Within DFT-PBEsol, Sc3Ni2Ga (P4/mmm) is found to have a lowest optical-branch frequency at the BZ center (negative for an imaginary mode) of 99.48 cm⁻¹. Within DFT-r2SCAN, Ba2Ag2CoO2Se2 (I4/mmm) (remark: doubtful: it relaxed to a cell whose proportions differ from the given one's by over 8%) is found to have a lowest optical-branch frequency at the BZ center (negative for an imaginary mode) of 49.10 cm⁻¹. Within PET-MAD-S 1.6 (machine-learned potential), MoSbAs (Cmc21) is found to have a lowest optical-branch frequency at the BZ center (negative for an imaginary mode) of 122.2 cm⁻¹. Sr2HgP2 (I4/mmm) was studied in SOGGA, where its lowest optical-branch frequency at the BZ center (negative for an imaginary mode) equals 44.01 cm⁻¹. Within DFT-HSE06, TiZrSn2Sb2 (P4mm) is found to have a lowest optical-branch frequency at the BZ center (negative for an imaginary mode) of 71.03 cm⁻¹. Within HSE06+D3, SBr (Aea2) (at 6 GPa) is found to have a lowest optical-branch frequency at the BZ center (negative for an imaginary mode) of 49.28 cm⁻¹. Mg4Pd2GaAl (P-6m2) was studied in PET-OMat-S (machine-learned potential), where its lowest optical-branch frequency at the BZ center (negative for an imaginary mode) equals 79.07 cm⁻¹. Within DFT-HSE06, Pb3SnO6 (R-3) (at 3 GPa) is found to have a lowest optical-branch frequency at the BZ center (negative for an imaginary mode) of 57.48 cm⁻¹. Within DFT-r2SCAN, Ti2SiGeO8 (I-4m2) is found to have a lowest optical-branch frequency at the BZ center (negative for an imaginary mode) of 134.3 cm⁻¹, a relative permittivity εr (electronic contribution, averaged over directions) of 5.442, a directionally averaged long-wavelength refractive index of 2.333 and a birefringence Δn (ne − no) of -0.012. HfNbTi2N2 (Pm) was studied in DFT-PBEsol, where its lowest optical-branch frequency at the BZ center (negative for an imaginary mode) equals 87.02 cm⁻¹, its electron-phonon interaction constant lambda equals 0.384 and its electron mean free path λ (300 K) equals 4.556 nm. Within DFT-HSE06, Cs2LiAlCl6 (Fm-3m) is found to have a lowest optical-branch frequency at the BZ center (negative for an imaginary mode) of -52.37 cm⁻¹. WTaPd4 (P4/mmm) was studied in PET-OMAD-S (machine-learned potential), where its lowest optical-branch frequency at the BZ center (negative for an imaginary mode) equals 57.91 cm⁻¹. Within PET-OMat-S (machine-learned potential), In4Al3Sb4As3 (Imm2) is found to have a lowest optical-branch frequency at the BZ center (negative for an imaginary mode) of 31.25 cm⁻¹. Within PET-OMat-S (machine-learned potential), MnAu5 (Cmmm) is found to have a lowest optical-branch frequency at the BZ center (negative for an imaginary mode) of 56.36 cm⁻¹. Ba5Mg (Cmmm) was studied in DFT-HSE06, where its lowest optical-branch frequency at the BZ center (negative for an imaginary mode) equals 21.93 cm⁻¹. Al3BP3Sb (P3m1) was studied in DFT-PBEsol, where its lowest optical-branch frequency at the BZ center (negative for an imaginary mode) equals 43.06 cm⁻¹. CuBS2 (I-42d) was studied in DFT-r2SCAN, where its lowest optical-branch frequency at the BZ center (negative for an imaginary mode) equals 103.8 cm⁻¹, its relative permittivity εr (electronic contribution, averaged over directions) equals 7.784 and its directionally averaged long-wavelength refractive index equals 2.790. Within SevenNet-l3i5 (machine-learned potential), KClF2 (R-3m) is found to have a lowest optical-branch frequency at the BZ center (negative for an imaginary mode) of 80.57 cm⁻¹. Heusler HfPd2Sn (Fm-3m) was studied in DFT (LDA), where its lowest optical-branch frequency at the BZ center (negative for an imaginary mode) equals 92.00 cm⁻¹. Within DFT-PBEsol, Hf3TiO8 (C2/m) (-2.4% biaxial strain in (001), no Poisson relaxation) is found to have a lowest optical-branch frequency at the BZ center (negative for an imaginary mode) of 63.40 cm⁻¹, a relative permittivity εr (electronic contribution, averaged over directions) of 5.473 and a directionally averaged long-wavelength refractive index of 2.339. Within rVV10, SiBiSe3 (P-31m) (constrained to the SiBiTe3 lattice) is found to have a lowest optical-branch frequency at the BZ center (negative for an imaginary mode) of 29.22 cm⁻¹. Within PET-OMat-S (machine-learned potential), Nb4Se3S (P-6m2) (at 5 GPa) is found to have a lowest optical-branch frequency at the BZ center (negative for an imaginary mode) of 93.00 cm⁻¹. Within HSE06+D3, MgBr2 (R-3m) is found to have a lowest optical-branch frequency at the BZ center (negative for an imaginary mode) of 92.00 cm⁻¹. Within DFT-r2SCAN, Pd10MgZn (C2/m) is found to have a lowest optical-branch frequency at the BZ center (negative for an imaginary mode) of 92.46 cm⁻¹.